[r²SCAN+rVV10, with independent particles] antifluorite Ag2Te (space group Fm-3m): film k at 365 nm = 1.81, n (film, λ = 365 nm) = 3.37
[r²SCAN, with independent particles] zinc niobium selenide (ZnNb3Se6) (space group #182): film k at 365 nm = 1.26, n (film, λ = 365 nm) = 2.93
[r²SCAN, with independent particles] TmNi3Ga2 intermetallic (space group #191): film k at 365 nm = 2.17, n (film, λ = 365 nm) = 2.40
[r²SCAN, with independent particles] Sc4MgHfOs4 intermetallic (space group #123): film k at 365 nm = 2.66, n (film, λ = 365 nm) = 3.20